DFT results

compound	symmetry	case	method	remark	result
monoclinic Nb<sub>2</sub>O<sub>5</sub> (100) with a β′-TaRu (101) overlayer	-	-	r2SCAN+rVV10	-	minimum distance across the interface d<sub>min</sub> 1.99 Å; interface dipole (ID) -0.26 eV
trigonal CaSrSi<sub>4</sub>	#164	-	r2SCAN	-	Bader partial charge averaged over Sr sites 1.31 e; Bader partial charge averaged over Ca sites 1.37 e; Bader partial charge averaged over Si sites -0.67 e
orthorhombic Ga<sub>5</sub>Au<sub>7</sub>La	#44	-	r2SCAN	-	imaginary dielectric function ε<sub>2</sub> (interband only) at 3 eV 9.4; imaginary dielectric function ε<sub>2</sub> (interband only) at 5 eV 6.1
orthorhombic GaZn<sub>3</sub>Ni<sub>4</sub>	#51	neutral gallium vacancy defect, 32-site supercell, all Δμ = 0 relative to the elemental phases	HSE06	doubtful: it includes the strain energy of another functional's geometry	E<sub>f</sub> 2.75 eV
rhombohedral Hg<sub>6</sub>BeTe<sub>7</sub>	#146	-	r2SCAN	-	lowest q = 0 optical phonon frequency ν<sub>opt</sub> (minus sign if imaginary) 23.91 cm⁻¹
rhombohedral MgTiMoP<sub>3</sub>O<sub>12</sub>	#161	-	r2SCAN+U	-	average Bader volume of Mg 5.3 Å3; average Bader volume of Ti 7.1 Å3; average Bader volume of Mo 12.1 Å3; average Bader volume of P 2.8 Å3; average Bader volume of O 15.7 Å3
SnO<sub>2</sub> (100) (rutile structure) covered by Ir (111)	-	-	r2SCAN+rVV10 with HSE06 band edges	-	barrier height Φ<sub>Bn</sub> 0.448 eV
AgAu3Bi2	R-3m	-	r2SCAN+rVV10	-	net magnetization 0.00 μB per atom
trigonal AlIn<sub>2</sub>F<sub>9</sub>	#150	p-type transport	HSE06 + spin-orbit coupling	-	maximum power factor divided by relaxation time at room temperature 28 ×10¹⁰ W/(m K² s); maximum power factor divided by relaxation time at 600 K 32 ×10¹⁰ W/(m K² s); maximum power factor divided by relaxation time at 900 K 31 ×10¹⁰ W/(m K² s)
monoclinic MoInO<sub>4</sub>F	#12	+3% uniaxial deformation along [001]	HSE06	-	calculated energy gap 5.42 eV
alpha-quartz SiO<sub>2</sub>	#154	pair made of carbon incorporated on the oxygen sublattice and an interstitial lithium atom	HSE06	C_O–Li_i(+1) is lower with its parts further apart	donor level (1+/0) above E<sub>v</sub> 3.21 eV; donor level (1+/0) below E<sub>c</sub> 4.58 eV
Ti<sub>3</sub>Au contact to Ga<sub>2</sub>AsSb (001)	-	-	r2SCAN	-	interface energy per unit area -0.14 J/m^2
Al-Si-O-N glass (cation ratio Al:Si = 63:37, N/(N+O) = 0.29)	-	-	r2SCAN	a learned potential made the glass	energy of formation -2.438 eV/atom
triclinic C<sub>24</sub>H<sub>30</sub>Ho<sub>2</sub>O<sub>18</sub>P<sub>6</sub>	#2	-	r2SCAN+rVV10 shifted to the HSE06 gap	-	static refractive index n(0) 1.70; high-frequency dielectric constant 2.88; refractive index n (λ = 589 nm) 1.73; static electronic birefringence 0.180; birefringence value (Δn) at λ = 589 nm 0.204; constringence 32
monoclinic ZrCuCsBr<sub>6</sub>	#5	-	r2SCAN+rVV10	-	conduction-band effective mass 3.90 mₑ
tetragonal Fe<sub>2</sub>Sr<sub>2</sub>BaO<sub>6</sub>	#139	-	r2SCAN+U	-	average Bader volume of Ba 22.7 Å3; average Bader volume of Sr 16.6 Å3; average Bader volume of Fe 9.1 Å3; average Bader volume of O 14.3 Å3